DFT results

HSE06 with spin-orbit coupling where it matters, at 300 K predicts that o-Zr3N4 has a valence-band DOS effective mass m_d* from HSE06 of 0.82 mₑ.

HSE06 with spin-orbit coupling where it matters, at 300 K gives Sr5Cd3Sb3F7 (P3) a valence-band DOS effective mass m_d* from HSE06 of 0.63 mₑ.